| crystal | functional | remark | result |
|---|---|---|---|
| KNb$_{0.5}$Ta$_{0.5}$O$_3$/BiInO$_3$, (001) orientation, at the in-plane lattice constant of KTaO$_3$ | a dielectric-dependent hybrid+SOC | - | valence-band edge of KNb0.5Ta0.5O3 above that of BiInO3 -0.770 eV; calculated bandgap of KNb0.5Ta0.5O3 3.299 eV; calculated bandgap of BiInO$_3$ 3.575 eV |
| β-Ga$_{1.5}$Al$_{0.5}$O$_3$/β-Al$_{1.5}$In$_{0.25}$Ga$_{0.25}$O$_3$, (−201) orientation, at the in-plane lattice constant of β-Ga$_2$O$_3$ | a dielectric-dependent hybrid+SOC | this method failed a lab check: barrier for holes | valence-band edge of β-Ga1.5Al0.5O3 above that of β-Al1.5In0.25Ga0.25O3 0.160 eV |
| LaAl0.75Sc0.25O3/K0.5Na0.5TaO3 on LaAl0.75Sc0.25O3(001) | a dielectric-dependent hybrid+SOC | - | valence-band edge of LaAl$_{0.75}$Sc$_{0.25}$O$_3$ above that of K$_{0.5}$Na$_{0.5}$TaO$_3$ 0.173 eV; calculated bandgap of LaAl$_{0.75}$Sc$_{0.25}$O$_3$ 5.934 eV; calculated bandgap of K$_{0.5}$Na$_{0.5}$TaO$_3$ 4.096 eV |
| ZnO/Zn$_{0.625}$Mg$_{0.375}$O, (0001) orientation, at the in-plane lattice constant of Cd$_{0.125}$Zn$_{0.875}$O | HSE06+SOC | this method failed a lab check: barrier for holes | valence-band edge of ZnO above that of Zn0.625Mg0.375O 0.354 eV |
| Ga$_{0.4375}$Al$_{0.5625}$N/In$_{0.125}$Al$_{0.125}$Ga$_{0.75}$N, (0001) orientation, at the in-plane lattice constant of GaN | HSE06+SOC | this method failed a lab check: barrier for holes | valence-band edge of Ga0.4375Al0.5625N above that of In0.125Al0.125Ga0.75N -0.422 eV |
| PbTi$_{0.75}$Sn$_{0.25}$O$_3$/KTaO$_3$, (001) orientation, at the in-plane lattice constant of SrTiO$_3$ | a dielectric-dependent hybrid+SOC | - | valence-band edge of PbTi0.75Sn0.25O3 above that of KTaO3 1.169 eV; calculated bandgap of PbTi0.75Sn0.25O3 2.545 eV; calculated bandgap of KTaO$_3$ 3.854 eV |
| LaInO$_3$/Sr$_{0.5}$Ba$_{0.5}$ZrO$_3$, (001) orientation, at the in-plane lattice constant of LaInO$_3$ | a dielectric-dependent hybrid+SOC | - | valence-band edge of LaInO3 above that of Sr0.5Ba0.5ZrO3 0.507 eV; calculated bandgap of LaInO$_3$ 4.780 eV; calculated bandgap of Sr0.5Ba0.5ZrO3 5.492 eV |
| KTa0.25Nb0.75O3/LaScO3 on YScO3(001) | a dielectric-dependent hybrid+SOC | - | valence-band edge of KTa$_{0.25}$Nb$_{0.75}$O$_3$ above that of LaScO$_3$ -0.061 eV; calculated bandgap of KTa$_{0.25}$Nb$_{0.75}$O$_3$ 3.081 eV; calculated bandgap of LaScO$_3$ 6.212 eV |